r²SCAN run on Zr6Pb3C4 (P-6m2) finished: incompressibility = 112 GPa
r²SCAN run on Y4Rh3Si (Pmm2) finished: incompressibility = 95 GPa
PET-OMAD-S (machine-learned potential) run on Ca2CdTe3 (Immm) finished: incompressibility = 39 GPa
r²SCAN run on Cu2GaAl3 (P-4m2) finished: incompressibility = 105 GPa